Computed values

- Mn4FeAl5 (P4/mmm): DFT (r2SCAN) (remark: metallic, and in good metals electrons carry most of the heat) Pugh's ratio B/G 1.43, longitudinal wave velocity 6.37 km/s, shear wave velocity 3.83 km/s, mean sound velocity vm 4.24 km/s, Debye temperature θD 528 K, κph,min 1.4 W/(m K)
- NbPt6Zn (P4/mmm): DFT (r2SCAN) (remark: metallic, and in good metals electrons carry most of the heat) Pugh's ratio B/G 2.63, longitudinal wave velocity 4.55 km/s, shear wave velocity 2.29 km/s, mean sound velocity vm 2.56 km/s, Debye temperature θD 308 K, κph,min 0.83 W/(m K)
- BaZn(SeO4)2 (R-3): DFT (r2SCAN) Pugh's ratio B/G 1.81, longitudinal wave velocity 4.37 km/s, shear wave velocity 2.46 km/s, mean sound velocity vm 2.74 km/s, Debye temperature θD 341 K, κph,min 0.90 W/(m K)
- Zn2SnSiN4 (Pmn21): DFT (r2SCAN) Pugh's ratio B/G 1.96, longitudinal wave velocity 7.19 km/s, shear wave velocity 3.96 km/s, mean sound velocity vm 4.41 km/s, Debye temperature θD 578 K, κph,min 1.6 W/(m K)
- Ti4C2ON (R-3m): DFT (r2SCAN) (remark: metallic, and in good metals electrons carry most of the heat) Pugh's ratio B/G 1.51, longitudinal wave velocity 9.70 km/s, shear wave velocity 5.75 km/s, mean sound velocity vm 6.37 km/s, Debye temperature θD 883 K, κph,min 2.6 W/(m K)
- MgPt2Al9 (I41/amd): DFT (r2SCAN) (remark: metallic, and in good metals electrons carry most of the heat) Pugh's ratio B/G 2.56, longitudinal wave velocity 5.50 km/s, shear wave velocity 2.79 km/s, mean sound velocity vm 3.12 km/s, Debye temperature θD 364 K, κph,min 0.94 W/(m K)
- ZrTe2 (P63mc): r2SCAN+rVV10 (remark: metallic, and in good metals electrons carry most of the heat) Pugh's ratio B/G 1.67, longitudinal wave velocity 2.77 km/s, shear wave velocity 1.60 km/s, mean sound velocity vm 1.77 km/s, Debye temperature θD 167 K, κph,min 0.33 W/(m K)
- Ba3Cr2O6 (R-3c): r2SCAN+U Pugh's ratio B/G 2.15, longitudinal wave velocity 5.44 km/s, shear wave velocity 2.91 km/s, mean sound velocity vm 3.25 km/s, Debye temperature θD 395 K, κph,min 1.0 W/(m K)
- Mg3Ag4 (I4/mmm): DFT (r2SCAN) (remark: metallic, and in good metals electrons carry most of the heat) Pugh's ratio B/G 2.68, longitudinal wave velocity 4.08 km/s, shear wave velocity 2.04 km/s, mean sound velocity vm 2.29 km/s, Debye temperature θD 260 K, κph,min 0.66 W/(m K)
- Ti3Ni2Pd2As4 (Pm): DFT (r2SCAN) (remark: metallic, and in good metals electrons carry most of the heat) Pugh's ratio B/G 2.45, longitudinal wave velocity 5.47 km/s, shear wave velocity 2.81 km/s, mean sound velocity vm 3.15 km/s, Debye temperature θD 375 K, κph,min 0.99 W/(m K)
- MgGa2Se2S2 (R-3m): r2SCAN+rVV10 Pugh's ratio B/G 1.75, longitudinal wave velocity 4.09 km/s, shear wave velocity 2.33 km/s, mean sound velocity vm 2.59 km/s, Debye temperature θD 274 K, κph,min 0.61 W/(m K)
- BaTm2O4 (Pnma): DFT (r2SCAN) Pugh's ratio B/G 1.92, longitudinal wave velocity 5.18 km/s, shear wave velocity 2.87 km/s, mean sound velocity vm 3.20 km/s, Debye temperature θD 387 K, κph,min 1.0 W/(m K)
- Sr2ZnBiSb (Cmc21): r2SCAN+rVV10 Pugh's ratio B/G 1.74, longitudinal wave velocity 3.33 km/s, shear wave velocity 1.90 km/s, mean sound velocity vm 2.11 km/s, Debye temperature θD 197 K, κph,min 0.39 W/(m K)
- chalcopyrite MgSnAs2: r2SCAN+rVV10 Pugh's ratio B/G 2.24, longitudinal wave velocity 4.44 km/s, shear wave velocity 2.35 km/s, mean sound velocity vm 2.63 km/s, Debye temperature θD 259 K, κph,min 0.56 W/(m K)
- Y3Ga2 (P4/mbm): DFT (r2SCAN) (remark: metallic, and in good metals electrons carry most of the heat) Pugh's ratio B/G 1.62, longitudinal wave velocity 4.73 km/s, shear wave velocity 2.75 km/s, mean sound velocity vm 3.05 km/s, Debye temperature θD 309 K, κph,min 0.66 W/(m K)
- Ca3Ga2Sn2 (Immm): DFT (r2SCAN) (remark: metallic, and in good metals electrons carry most of the heat) Pugh's ratio B/G 1.50, longitudinal wave velocity 4.46 km/s, shear wave velocity 2.65 km/s, mean sound velocity vm 2.93 km/s, Debye temperature θD 290 K, κph,min 0.60 W/(m K)
- Tl2Mg(SO4)2·6H2O (P21/c): DFT (r2SCAN) Pugh's ratio B/G 2.98, longitudinal wave velocity 3.31 km/s, shear wave velocity 1.59 km/s, mean sound velocity vm 1.79 km/s, Debye temperature θD 240 K, κph,min 0.73 W/(m K)
- Sc4NiIr2 (R-3m): DFT (r2SCAN) (remark: metallic, and in good metals electrons carry most of the heat) Pugh's ratio B/G 2.50, longitudinal wave velocity 4.89 km/s, shear wave velocity 2.50 km/s, mean sound velocity vm 2.80 km/s, Debye temperature θD 316 K, κph,min 0.79 W/(m K)
- Co5Al3 (Cmmm): DFT (r2SCAN) (remark: metallic, and in good metals electrons carry most of the heat) Pugh's ratio B/G 1.66, longitudinal wave velocity 7.09 km/s, shear wave velocity 4.10 km/s, mean sound velocity vm 4.55 km/s, Debye temperature θD 601 K, κph,min 1.7 W/(m K)
- Zr4Ir7Ga6 (Im-3m): DFT (r2SCAN) (remark: metallic, and in good metals electrons carry most of the heat) Pugh's ratio B/G 2.04, longitudinal wave velocity 5.12 km/s, shear wave velocity 2.79 km/s, mean sound velocity vm 3.11 km/s, Debye temperature θD 366 K, κph,min 0.93 W/(m K)
- Ti10GaSb5 (I422): DFT (r2SCAN) (remark: metallic, and in good metals electrons carry most of the heat) Pugh's ratio B/G 1.95, longitudinal wave velocity 5.62 km/s, shear wave velocity 3.10 km/s, mean sound velocity vm 3.46 km/s, Debye temperature θD 392 K, κph,min 0.95 W/(m K)
- CaZnGa (C2/m): DFT (r2SCAN) (remark: metallic, and in good metals electrons carry most of the heat) Pugh's ratio B/G 1.35, longitudinal wave velocity 4.83 km/s, shear wave velocity 2.95 km/s, mean sound velocity vm 3.25 km/s, Debye temperature θD 353 K, κph,min 0.79 W/(m K)
- Ca2PdAuAl4 (Amm2): DFT (r2SCAN) (remark: metallic, and in good metals electrons carry most of the heat) Pugh's ratio B/G 1.51, longitudinal wave velocity 4.84 km/s, shear wave velocity 2.87 km/s, mean sound velocity vm 3.17 km/s, Debye temperature θD 347 K, κph,min 0.80 W/(m K)
- GaAlSb2 (I-42d): r2SCAN+rVV10 Pugh's ratio B/G 1.70, longitudinal wave velocity 4.55 km/s, shear wave velocity 2.61 km/s, mean sound velocity vm 2.90 km/s, Debye temperature θD 282 K, κph,min 0.58 W/(m K)